DFT results

formula & space group & functional & resistivity times mean free path along worst axis [×10⁻¹⁶ Ω m²] \\
\hline
B1 Sc6 Se5 & C2/m & r2SCAN & 19.9 \\
Mo3 Ta1 W2 & P4/mmm & r2SCAN & 9.42 \\
As1 Sc2 Se1 & P6_3/mmc & r2SCAN & 47.9 \\